{"formula": "anatase TiO2", "xc": "r²SCAN", "r2SCAN Boltzmann-transport lattice thermal conductivity anisotropy (highest/lowest direction) at 300 K": 2.05, "r2SCAN BTE phonon thermal conductivity κ_ph in the direction of poorest heat conduction at 300 K [W/(m K)]": 5.83, "average frequency-normalised phonon linewidth at 300 K (Boltzmann transport, r2SCAN) [%]": 3.9, "phonon thermal conductivity κ_ph in the direction where it is highest, from the Boltzmann equation with r2SCAN at 300 K [W/(m K)]": 11.97, "κ-weighted median phonon MFP (r2SCAN, BTE, 300 K) [nm]": 22.2, "direction-averaged phonon thermal conductivity of the isotopically pure crystal at 300 K from the Boltzmann transport equation with r2SCAN [W/(m K)]": 9.95}